DFT results

CoGaCrO₄ (No. 91) / r2SCAN+U / unit cell volume (Z = 4): 292.6 Å³
TiNi₅ (No. 65) / MEAM (force field) / unit cell volume (Z = 2): 139.8 Å³
Cs₂TlCuBr₄ (No. 63) / r2SCAN+rVV10 / unit cell volume: 1467 Å³ / number of formula units Z: 4 / volume per atom: 45.83 Å³
D023 TiAl3 (I4/mmm) / EAM (force field) / unit cell volume: 272.3 Å³ / number of atoms in the cell: 16
GaAl₂BAs₄ (No. 156) / r2SCAN-L / unit cell volume (Z = 1): 165.3 Å³ / volume per atom: 20.66 Å³
La₂ZnO₂I₄ (No. 115) / r2SCAN+D4 / unit cell volume: 271.2 Å³ / number of formula units Z: 1 / volume per atom: 30.13 Å³
Cu3Sc2InO6 (C2/m) / r²SCAN / unit cell volume (Z = 2): 316.1 Å³ / volume per atom: 13.17 Å³
InGa₂AlSb₄ (No. 8) / MACE-MPA-0 (machine-learned potential) / unit cell volume: 500.6 Å³ / number of formula units Z: 2 / volume per atom: 31.28 Å³
SrY₂Te₄ (No. 10) / WC / unit cell volume (Z = 1): 245.9 Å³
BaAuInSn2 (I4mm) / r²SCAN / unit cell volume (Z = 2): 283.5 Å³
Cs₂RbInF₄ (No. 10) / PBEsol+D3(BJ) / unit cell volume: 182.3 Å³ / number of formula units Z: 1
Ni₂WO₅ (No. 2) / r2SCAN+U / unit cell volume: 673.9 Å³ / number of formula units Z: 8
B2 TiAl / LDA / unit cell volume: 30.61 Å³ / number of atoms in the cell: 2
TiNiSi (No. 189) / GGA-PBEsol / unit cell volume: 115.8 Å³ / number of formula units Z: 3
Cd₃ZnS₃Te (No. 1) / r²SCAN / unit cell volume: 209.0 Å³ / number of atoms in the cell: 8
KBa2SbO5 (Immm) / LDA / unit cell volume: 302.4 Å³ / number of atoms in the cell: 18